Ir2ZnGe [P4/mmm]
functional: PBEsol
ρλ figure of merit for basal-plane transport: 15.22 10⁻¹⁶ Ω m²
ρλ figure of merit for c-axis transport: 23.47 10⁻¹⁶ Ω m²
Poisson's ratio (Voigt–Reuss–Hill average): 0.395
polycrystalline longitudinal sound velocity: 4.441 km s⁻¹
polycrystalline transverse sound velocity: 1.848 km s⁻¹
θ_D from the mean sound velocity: 259.9 K

tetragonal CoNiZn2 [P4/mmm]
functional: r²SCAN
ρλ figure of merit for basal-plane transport: 10.94 10⁻¹⁶ Ω m²
ρλ figure of merit for c-axis transport: 14.63 10⁻¹⁶ Ω m²

tetragonal MoRuTaW [P4mm]
functional: r²SCAN
ρλ figure of merit for basal-plane transport: 13.31 10⁻¹⁶ Ω m²
ρλ figure of merit for c-axis transport: 17.53 10⁻¹⁶ Ω m²

tetragonal AlAuZn2 [I-4m2]
functional: PBEsol
ρλ figure of merit for basal-plane transport: 7.093 10⁻¹⁶ Ω m²
ρλ figure of merit for c-axis transport: 6.213 10⁻¹⁶ Ω m²